Sn2HfGeN4 in Cm
functional: r2SCAN+D3(BJ)-ATM
average volume per atom: 15.2 Å3/atom